Q: What does r2SCAN give for CsCl-type AlIr?
A: The volume of the unit cell (Z = 1) is 26.81 Å³.

Q: What does r2SCAN give for LaAcO2(O2) (Cm)?
A: The conventional cell volume is 196.3 Å³ and the number of formula units Z is 2.

Task: estimate the PBEsol result for CrTi$_2$Hf$_2$N$_4$ (Cm).
Answer: unit cell volume 195.8 Å³ and number of formula units Z 2

Q: What does PBEsol give for Zn$_4$S$_3$Se (Amm2)?
A: The unit cell volume is 320.0 Å³ and the number of atoms in the cell is 16.

Q: What does PBE give for Sn$_2$CaSrO$_6$ (P4/mmm)?
A: The cell volume V (10 atoms) is 135.7 Å³.

Q: What does r²SCAN+rVV10 give for Os$_2$Sc (Fd$\bar{3}$m)?
A: The unit-cell volume (24 atoms) is 394.3 Å³.

Q: What does r²SCAN+rVV10 give for La$_3$As$_2$ (R$\bar{3}$m)?
A: The unit-cell volume (hexagonal axes, 15 atoms) is 495.0 Å³.

Task: estimate the r2SCAN result for CdCsP (P6$_3$/mmc).
Answer: unit cell volume 196.3 Å³, number of atoms in the cell 6 and volume per atom 32.71 Å³

Task: estimate the r2SCAN result for Au$_3$CuLu$_3$CaSi$_4$ (P6$_3$/mmc).
Answer: unit cell volume 468.7 Å³ and number of formula units Z 2

Task: estimate the r2SCAN result for BiSn$_3$Zn$_4$Ba$_2$ (P$\bar{4}$m2).
Answer: conventional cell volume (Z = 1) 263.8 Å³ and volume per atom 26.38 Å³

Task: estimate the r²SCAN+rVV10 result for In$_5$CuS$_8$ thiospinel.
Answer: unit-cell volume 1220 Å³, number of atoms in the cell 56 and volume per atom 21.79 Å³

Q: What does HSE06 give for Cd$_2$Cs$_2$OSe$_2$ (P$\bar{1}$)?
A: The volume of the conventional unit cell is 211.1 Å³ and the number of formula units Z is 1.

Task: estimate the PBE result for GaIn$_3$Se$_6$ (R3).
Answer: conventional cell volume (hexagonal axes) 768.4 Å³, number of formula units Z 3 and volume per atom 25.61 Å³

Task: estimate the rVV10 result for VZrTi$_2$Se$_8$ (P$\bar{3}$m1).
Answer: cell volume V (12 atoms) 275.1 Å³

Task: estimate the r2SCAN result for TmCo12B6 (R-3m).
Answer: cell volume V (hexagonal axes) 552.3 Å³ and number of formula units Z 3

Q: What does r2SCAN give for Ag$_2$La$_2$Ba$_2$SeS$_5$ (Cm)?
A: The cell volume is 652.8 Å³ and the number of formula units Z is 2.

Task: estimate the BEEF-vdW result for orthorhombic SnS (Pnma).
Answer: conventional cell volume (8 atoms) 216.9 Å³

Task: estimate the LDA result for GaInNAs (Pm).
Answer: volume of the conventional unit cell 220.3 Å³ and number of formula units Z 3

Task: estimate the rev-vdW-DF2 result for Ge$_2$SbScTe$_5$ (P3m1).
Answer: cell volume (Z = 1) 262.2 Å³

Q: What does r2SCAN give for NbCo$_2$O$_6$ (P$\bar{3}$1m)?
A: The unit cell volume is 85.05 Å³ and the number of formula units Z is 1.

Task: estimate the PET-OMAD-S (machine-learned potential) result for HgMgS$_2$ (P$\bar{4}$m2).
Answer: cell volume 95.22 Å³, number of formula units Z 1 and volume per atom 23.81 Å³

Q: What does r2SCAN give for SnSi$_7$N$_{10}$ (P2$_1$/m)?
A: The volume of the conventional unit cell is 448.2 Å³ and the number of atoms in the cell is 36.

Task: estimate the PET-MAD-S 1.6 (machine-learned potential) result for Ga6SbPTe4 (C2/m).
Answer: unit cell volume 559.8 Å³, number of formula units Z 2 and volume per atom 23.33 Å³

Q: What does PBEsol give for In$_8$CuCoPd$_2$ (P422)?
A: The unit-cell volume (12 atoms) is 231.6 Å³.

Q: What does PBEsol give for Au$_9$MgCs$_2$ (Pmm2)?
A: The cell volume V (Z = 1) is 267.5 Å³.

Task: estimate the B3LYP result for V$_2$CaO$_6$ (C2/m) (remark: it relaxed far from the starting structure).
Answer: unit cell volume (Z = 2) 280.3 Å³

Task: estimate the CHGNet 0.3.0 (machine-learned potential) result for ZrB$_{12}$ (Fm$\bar{3}$m).
Answer: cell volume V (Z = 4) 405.7 Å³

Q: What does r2SCAN give for HgLi$_3$ (Fm$\bar{3}$m)?
A: The unit-cell volume (Z = 4) is 275.0 Å³ and the volume per atom is 17.19 Å³.

Q: What does PET-OMAD-S (machine-learned potential) give for AlIn$_3$Zn$_2$O$_8$ (R$\bar{3}$m)?
A: The unit-cell volume (hexagonal axes) is 500.2 Å³ and the number of atoms in the cell is 42.

Q: What does r2SCAN give for SnIr$_{18}$Ni$_8$ (Immm)?
A: The unit cell volume is 722.5 Å³ and the number of formula units Z is 2.

Task: estimate the r2SCAN result for L10 VIr (P4/mmm).
Answer: volume of the unit cell 27.41 Å³ and number of formula units Z 1

Task: estimate the PBEsol result for Ge$_3$Si (P3m1).
Answer: volume of the conventional unit cell 89.01 Å³ and number of formula units Z 1